Computed values

| Compound | Space group | Theory | Result |
|---|---|---|---|
| Ba2Cu2Cm2Ti2O11 | P4/mmm | r2SCAN+U | Cu quadrupolar coupling constant C_Q (absolute value) 57.4 MHz; highest ν_NQR(Cu) 28.7 MHz; V_zz at the Ti nucleus -4.22 ×10²¹ V/m²; asymmetry parameter of the electric field gradient at Ti 0.00; Ti quadrupolar coupling constant C_Q (absolute value) 25.2 MHz; highest ν_NQR(Ti) 5.40 MHz |
| MgIn8Ga6 | R-3 | r²SCAN | Ga quadrupolar coupling constant C_Q (absolute value) 9.16 MHz; highest ν_NQR(Ga) 4.88 MHz |
| Sr2Ni4GeSi | P-3m1 | r²SCAN | Ge quadrupolar coupling constant C_Q (absolute value) 65.4 MHz; highest ν_NQR(Ge) 10.9 MHz; V_zz at the Si nucleus 5.29 ×10²¹ V/m²; asymmetry parameter of the electric field gradient at Si 0.00 |
| Mg2Ni2Ge3 | C2/m | r²SCAN | Ni quadrupolar coupling constant C_Q (absolute value) 7.30 MHz; highest ν_NQR(Ni) 4.09 MHz |
| La4GeSbN | Cmcm | r2SCAN+rVV10 | Sb quadrupolar coupling constant C_Q (absolute value) 82.7 MHz; highest ν_NQR(Sb) 23.3 MHz; V_zz at the N nucleus 3.73 ×10²¹ V/m²; asymmetry parameter of the electric field gradient at N 0.03; N quadrupolar coupling constant C_Q (absolute value) 1.84 MHz; highest ν_NQR(N) 1.40 MHz |
| CaSc2Te4 | Cmcm | r2SCAN+rVV10 | Sc quadrupolar coupling constant C_Q (absolute value) 9.20 MHz; highest ν_NQR(Sc) 1.97 MHz |
| Tl2TiI2Br4 | I4/mmm | r2SCAN+rVV10 | Br quadrupolar coupling constant C_Q (absolute value) 105 MHz; highest ν_NQR(Br) 54.0 MHz |
| Nb5B2Sb | I4/mcm | r²SCAN | Sb quadrupolar coupling constant C_Q (absolute value) 111 MHz; highest ν_NQR(Sb) 33.2 MHz |